DFT-r2SCAN gives KNa3C4N4 [Pm, monoclinic] an enthalpy of formation of -0.29 eV atom⁻¹.

r2SCAN+rVV10 predicts that KIn4(PF6)4Br [I4, tetragonal] has an enthalpy of formation of -2.62 eV atom⁻¹.

r2SCAN+rVV10 gives RbPaAt6 [C2/m, monoclinic] an enthalpy of formation of -0.94 eV atom⁻¹.

DFT-r2SCAN gives CoNiB [Pnma, orthorhombic] an enthalpy of formation of -0.18 eV atom⁻¹.

DFT-r2SCAN gives Ba2HfNbTe6 [P1, triclinic] an enthalpy of formation of -1.25 eV atom⁻¹.

DFT-r2SCAN predicts that Na3CeZr2S6 [C2/m, monoclinic] has an enthalpy of formation of -1.82 eV atom⁻¹.

DFT-HSE06 predicts that Ge4C [R3m] has an enthalpy of formation of 0.53 eV atom⁻¹.

DFT-r2SCAN predicts that Cd4TeS3 [P-43m, cubic] has an enthalpy of formation of -0.71 eV atom⁻¹.